LiScPdNi [F-43m, No. 216]
functional: hybrid DFT (HSE06)
conventional cell volume: 237.4 Å³
number of formula units Z: 4